At the r2SCAN meta-GGA level, Bi3Sc3Zr2 (P63/mcm) shows an energy above the ground-state hull of 36 meV/atom, an atomisation energy per atom of 4.41 eV/atom, a density of states at the Fermi level of 0.46 per eV per atom, a band-structure Sommerfeld coefficient γ_band of 8.64 mJ/(mol K²), a crystallographic density Dx of 8.08 g/cm³ and a ΔHf (incl. SOC) of -0.579 eV/atom.
According to r2SCAN meta-GGA, NbMnAs (P-62m) has an energy above the ground-state hull of 9 meV/atom, an atomisation energy per atom of 4.70 eV/atom, a density of states at the Fermi level of 0.47 per eV per atom, a band-structure Sommerfeld coefficient γ_band of 3.33 mJ/(mol K²) and a crystallographic density Dx of 8.14 g/cm³.
According to r2SCAN meta-GGA, Ga5MnV6 (Cmmm) has an energy above the ground-state hull of 12 meV/atom, an atomisation energy per atom of 4.08 eV/atom, a density of states at the Fermi level of 0.35 per eV per atom, a band-structure Sommerfeld coefficient γ_band of 9.8 mJ/(mol K²) and a crystallographic density Dx of 6.96 g/cm³.
At the r2SCAN meta-GGA level, Ga12La2Pt7 (P-6) shows an energy above the ground-state hull of 29 meV/atom, an atomisation energy per atom of 4.70 eV/atom, a density of states at the Fermi level of 0.23 per eV per atom, a band-structure Sommerfeld coefficient γ_band of 11.3 mJ/(mol K²), a crystallographic density Dx of 11.26 g/cm³ and a ΔHf (incl. SOC) of -0.796 eV/atom.
At the r²SCAN+rVV10 level, HgSbAs (R3m) shows an energy above the ground-state hull of 75 meV/atom, an atomisation energy per atom of 2.13 eV/atom, a density of states at the Fermi level of 0.18 per eV per atom, a band-structure Sommerfeld coefficient γ_band of 1.26 mJ/(mol K²), a crystallographic density Dx of 7.66 g/cm³ and a ΔHf (incl. SOC) of 0.090 eV/atom.
According to r2SCAN meta-GGA, MnAl2Ge (Cmcm) has an energy above the ground-state hull of 103 meV/atom, an atomisation energy per atom of 3.67 eV/atom, a density of states at the Fermi level of 0.15 per eV per atom, a band-structure Sommerfeld coefficient γ_band of 1.40 mJ/(mol K²) and a crystallographic density Dx of 5.06 g/cm³.
At the r2SCAN meta-GGA level, Ni3Pt2 (R-3m) shows an energy above the ground-state hull of 64 meV/atom, an atomisation energy per atom of 5.11 eV/atom, a density of states at the Fermi level of 0.70 per eV per atom, a band-structure Sommerfeld coefficient γ_band of 8.20 mJ/(mol K²), a crystallographic density Dx of 14.59 g/cm³ and a ΔHf (incl. SOC) of -0.043 eV/atom.
According to r2SCAN meta-GGA, TiV2W (Fm-3m) has an energy above the ground-state hull of 24 meV/atom, an atomisation energy per atom of 5.52 eV/atom, a density of states at the Fermi level of 0.93 per eV per atom, a band-structure Sommerfeld coefficient γ_band of 8.80 mJ/(mol K²), a crystallographic density Dx of 9.23 g/cm³ and a ΔHf (incl. SOC) of -0.016 eV/atom.
According to r2SCAN meta-GGA, CoIrSc2 (P4/mmm) has an energy above the ground-state hull of 36 meV/atom, an atomisation energy per atom of 5.70 eV/atom, a density of states at the Fermi level of 0.24 per eV per atom, a band-structure Sommerfeld coefficient γ_band of 2.32 mJ/(mol K²), a crystallographic density Dx of 8.81 g/cm³ and a ΔHf (incl. SOC) of -0.718 eV/atom.
At the r2SCAN meta-GGA level, AgCa3Zn3 (C2/m) shows an energy above the ground-state hull of 31 meV/atom, an atomisation energy per atom of 2.20 eV/atom, a density of states at the Fermi level of 0.67 per eV per atom, a band-structure Sommerfeld coefficient γ_band of 10.99 mJ/(mol K²) and a crystallographic density Dx of 4.13 g/cm³.
Measurements on Ti (P63/mmc) find a cohesive energy of 4.855 eV per atom (sublimation energy) and a Sommerfeld coefficient of 3.4 mJ/(mol K²) (low-temperature calorimetry). Measurements on Ti (phase not stated) find a density of 4510 kg/m³, or 4.51 g/cm³ (100 K). According to r2SCAN meta-GGA, ω-Ti has an energy above the ground-state hull of 0.0 meV/atom, an atomisation energy per atom of 4.69 eV/atom, a density of states at the Fermi level of 0.72 per eV per atom, a band-structure Sommerfeld coefficient γ_band of 1.69 mJ/(mol K²) and a crystallographic density Dx of 4.64 g/cm³.
At the r2SCAN meta-GGA level, La5ScZn6 (Immm) shows an energy above the ground-state hull of 27 meV/atom, an atomisation energy per atom of 3.02 eV/atom, a density of states at the Fermi level of 1.08 per eV per atom, a band-structure Sommerfeld coefficient γ_band of 30.5 mJ/(mol K²) and a crystallographic density Dx of 6.29 g/cm³.
At the r2SCAN meta-GGA level, Ca3Pu2MoN6 (C2/m) shows an energy above the ground-state hull of 74 meV/atom, an atomisation energy per atom of 5.18 eV/atom, a density of states at the Fermi level of 0.28 per eV per atom, a band-structure Sommerfeld coefficient γ_band of 8.0 mJ/(mol K²), a crystallographic density Dx of 7.90 g/cm³ and a ΔHf (incl. SOC) of -1.278 eV/atom.
At the r²SCAN+rVV10 level, Cl2O2Rb5 (C2/m) shows an energy above the ground-state hull of 80 meV/atom, an atomisation energy per atom of 2.97 eV/atom, a density of states at the Fermi level of 0.19 per eV per atom, a band-structure Sommerfeld coefficient γ_band of 4.14 mJ/(mol K²) and a crystallographic density Dx of 3.21 g/cm³.
At the r2SCAN meta-GGA level, HfTa2P (Cmcm) shows an energy above the ground-state hull of 3 meV/atom, an atomisation energy per atom of 7.21 eV/atom, a density of states at the Fermi level of 0.39 per eV per atom, a band-structure Sommerfeld coefficient γ_band of 3.68 mJ/(mol K²), a crystallographic density Dx of 13.8 g/cm³ and a ΔHf (incl. SOC) of -0.803 eV/atom.
According to r2SCAN meta-GGA, GaPtZn2 (P63/mmc) has an energy above the ground-state hull of 2 meV/atom, an atomisation energy per atom of 3.33 eV/atom, a density of states at the Fermi level of 0.21 per eV per atom, a band-structure Sommerfeld coefficient γ_band of 1.92 mJ/(mol K²), a crystallographic density Dx of 10.51 g/cm³ and a ΔHf (incl. SOC) of -0.456 eV/atom.
At the r2SCAN meta-GGA level, V4W3 (I4/mmm) shows an energy above the ground-state hull of 17 meV/atom, an atomisation energy per atom of 6.14 eV/atom, a density of states at the Fermi level of 1.03 per eV per atom, a band-structure Sommerfeld coefficient γ_band of 17.01 mJ/(mol K²), a crystallographic density Dx of 12.48 g/cm³ and a ΔHf (incl. SOC) of -0.046 eV/atom.
At the r²SCAN+rVV10 level, Ca2La3Sb3 (P63/mcm) shows an energy above the ground-state hull of 58 meV/atom, an atomisation energy per atom of 4.33 eV/atom, a density of states at the Fermi level of 0.39 per eV per atom, a band-structure Sommerfeld coefficient γ_band of 7.28 mJ/(mol K²), a crystallographic density Dx of 5.66 g/cm³ and a ΔHf (incl. SOC) of -1.146 eV/atom.
At the r2SCAN meta-GGA level, CaGa (Pnma) shows an energy above the ground-state hull of 1 meV/atom, an atomisation energy per atom of 2.99 eV/atom, a density of states at the Fermi level of 0.59 per eV per atom, a band-structure Sommerfeld coefficient γ_band of 2.80 mJ/(mol K²) and a crystallographic density Dx of 3.47 g/cm³.
According to r²SCAN+rVV10, Ca3LaTe4 (Cmmm) has an energy above the ground-state hull of 33 meV/atom, an atomisation energy per atom of 4.48 eV/atom, a density of states at the Fermi level of 0.29 per eV per atom, a band-structure Sommerfeld coefficient γ_band of 5.52 mJ/(mol K²), a crystallographic density Dx of 4.95 g/cm³ and a ΔHf (incl. SOC) of -1.864 eV/atom.
According to r2SCAN meta-GGA, Au4MnZn2 (I4/mmm) has an energy above the ground-state hull of 77 meV/atom, an atomisation energy per atom of 3.02 eV/atom, a density of states at the Fermi level of 0.37 per eV per atom, a band-structure Sommerfeld coefficient γ_band of 6.02 mJ/(mol K²), a crystallographic density Dx of 13.3 g/cm³ and a ΔHf (incl. SOC) of -0.194 eV/atom.
At the r2SCAN meta-GGA level, MgPd2Sr (R-3m) shows an energy above the ground-state hull of 67 meV/atom, an atomisation energy per atom of 3.52 eV/atom, a density of states at the Fermi level of 0.42 per eV per atom, a band-structure Sommerfeld coefficient γ_band of 4.00 mJ/(mol K²) and a crystallographic density Dx of 5.82 g/cm³.
At the r2SCAN meta-GGA level, V2Fe2Co2GaAl (P-4m2) shows an energy above the ground-state hull of 23 meV/atom, an atomisation energy per atom of 4.61 eV/atom, a density of states at the Fermi level of 0.35 per eV per atom, a band-structure Sommerfeld coefficient γ_band of 6.64 mJ/(mol K²) and a crystallographic density Dx of 7.52 g/cm³.
At the r2SCAN meta-GGA level, Al3CuZr2 (Cm) shows an energy above the ground-state hull of 50 meV/atom, an atomisation energy per atom of 4.86 eV/atom, a density of states at the Fermi level of 0.37 per eV per atom, a band-structure Sommerfeld coefficient γ_band of 5.16 mJ/(mol K²) and a crystallographic density Dx of 5.21 g/cm³.